First-principles data

Formula; Symmetry; Method; Result
Sc₂In₄O₉ (scandium indium oxide); P3̄c1; DFT-r2SCAN; "me* (∥ ab) 0.32 mₑ; electron effective mass along c 0.36 mₑ"
Tl₃Ba₂US₆ (thallium barium uranium sulfide); C2/m; r²SCAN+rVV10; electron effective mass along the a axis 1.7 mₑ
2H-NiBaO₃; P6₃/mmc; r²SCAN+U; "me* (∥ ab) 3.3 mₑ; electron effective mass along c 1.2 mₑ"
C20H14I2N4O2; P-1; r²SCAN+rVV10; "effective mass of electrons at an angle of 28° to [11̄0] 1.5 mₑ; effective mass of electrons at an angle of 2° to [110] 2.6 mₑ"
K₃Pb₂TaS₆ (potassium lead tantalum sulfide); C2/m; r²SCAN+rVV10; "electron effective mass along the a axis 2.3 mₑ; conduction-band effective mass along b 2.8 mₑ; out-of-plane (⊥ ab) electron effective mass m* 4.1 mₑ"
ZnGa₂S₄ (zinc gallium sulfide); R3̄m; r²SCAN+rVV10; "me* (∥ ab) 0.20 mₑ; electron effective mass along c 0.33 mₑ"
C21H15N3O; P-1; r²SCAN+rVV10; conduction-band effective mass at 2° from the a axis 6.8 mₑ
C8H4Cl12CuN6; P-1; r²SCAN+rVV10; effective mass of electrons at an angle of 13° to [101̄] 42 mₑ
Tl₄Tb₃YS₈ (thallium terbium yttrium sulfide); R3̄m; r²SCAN+rVV10; "me* (∥ ab) 1.3 mₑ; electron effective mass along c 0.80 mₑ"
NaNpF5; C2/c; DFT-r2SCAN; electron effective mass along c 4.4 mₑ
C12H16K2N12O16Zn; C2/m; r²SCAN+rVV10; "effective mass of electrons at an angle of 9° to [101̄] 1.4 mₑ; effective mass of electrons at an angle of 24° to [101] 7.6 mₑ; conduction-band effective mass along b 27 mₑ"
RbTlThBr₆ (rubidium thallium thorium bromide); P3̄1c; r²SCAN+rVV10; "me* (∥ ab) 25 mₑ; electron effective mass along c 9.5 mₑ"
SrAgBr₆ (strontium silver bromide); P1̄; r²SCAN+rVV10; "electron effective mass along [111̄] 4.5 mₑ; conduction-band effective mass at 19° from the a axis 19 mₑ"
RaZnH₄ (radium zinc hydride); Pnma; DFT-r2SCAN; "conduction-band effective mass along b 0.85 mₑ; electron effective mass along the a axis 1.6 mₑ; electron effective mass along c 2.1 mₑ"
K₂PtP₂O₈; P3̄; DFT-r2SCAN; me* (∥ ab) 14 mₑ
PbSb₂Te₄; R3̄m; r²SCAN+rVV10; "me* (∥ ab) 0.15 mₑ; electron effective mass along c 0.54 mₑ"